Calculated properties

When tetragonal Pd₃W (space group I4/mmm, tetragonal) is calculated with GGA-PBEsol, the electronic density of states near the Fermi level (within about 0.4 eV) is 0.641 states/eV per atom.